ZnSi3ON4 (Cc) | r2SCAN meta-GGA | cell volume V: 392.4 Å³ | number of formula units Z: 4
AlGeW8 (P4mm, no. 99) | DFT (PBE) | volume of the unit cell (10 atoms): 158.2 Å³
Bi2FeO6Ti (R3, no. 146) | HSE06 hybrid DFT | cell volume (hexagonal axes, 30 atoms): 388.0 Å³
MoReSe4 (P-6m2, no. 187) | PBE+D3(BJ) | unit cell volume: 116.5 Å³ | number of atoms in the cell: 6
MoAs (P63/mmc) | r2SCAN meta-GGA | unit cell volume (8 atoms): 129.3 Å³
Cu3NiO6 (P1, no. 1) | r²SCAN+U | volume of the conventional unit cell (10 atoms): 94.40 Å³ | volume per atom: 9.440 Å³
ZrMoSiGe (Pmm2) | PET-OMAD-S (machine-learned potential) (remark: doubtful: it relaxed to a cell whose proportions differ from the given one's by over 8%) | cell volume: 135.8 Å³ | number of atoms in the cell: 8 | volume per atom: 16.97 Å³
Ga2Ru3Y5 (I213, no. 199) | r2SCAN meta-GGA | volume of the conventional unit cell (Z = 4): 879.6 Å³
EuTiO3 (europium titanate) (Pm-3m, no. 221) | AM05 | cell volume V: 58.45 Å³ | number of atoms in the cell: 5
ordered Cs0.5K1.5TlCl3 (C2/m, no. 12) | r²SCAN+rVV10 | volume of the unit cell: 784.1 Å³ | number of atoms in the cell: 24
In5GaAs6 (Cm) | PET-OMat-S+D3(BJ) (machine-learned potential) | volume of the conventional unit cell (24 atoms): 662.3 Å³
Co3GeRh4 (I4/mmm, no. 139) | r2SCAN meta-GGA | volume of the unit cell: 209.6 Å³ | number of formula units Z: 2 | volume per atom: 13.10 Å³
Nb2SnTi (F-43m, no. 216) | r2SCAN meta-GGA | cell volume V: 291.8 Å³ | number of formula units Z: 4 | volume per atom: 18.24 Å³
Al4Co5NiTiW (Pmmm, no. 47) | DFT (PBEsol) | unit cell volume (12 atoms): 142.9 Å³
Bi2Mg16Cd7Te23 (P1) | HSEsol | cell volume (48 atoms): 1625 Å³ | volume per atom: 33.85 Å³
AuCu3-type ScIn3 (Pm-3m) | DFT (PBEsol) | cell volume: 88.35 Å³ | number of atoms in the cell: 4